Computed values

According to r²SCAN, hexagonal Y2Ru3Al in P6_3/mmc has a PDOS(EF) of yttrium 4d orbitals per eV per atom of Y of 0.49, a PDOS(EF) of ruthenium 4d orbitals per eV per atom of Ru of 0.64 and a PDOS(EF) of aluminum 3p orbitals per eV per atom of Al of 0.30.
According to r²SCAN+rVV10 with HSE06 band edges, N_Se in monoclinic ordered SiSe0.5S1.5 in Cm has an unpaired electron number in the q = 0 state of 1 and an unpaired electron number in the q = -1 state of 0.00.
At the r²SCAN level, monoclinic Sc4MgO in C2/c shows a modulus of rigidity of 34.3 GPa, a Young's modulus of 87.9 GPa, a Poisson ratio of 0.28, a crystallographic density Dx of 3.06 g/cm³, a bulk modulus of 66.3 GPa and an A^U of 0.34.
At the BEEF-vdW level, hexagonal Ca3Al in P-6m2 shows a V/N of 36 A^3/atom.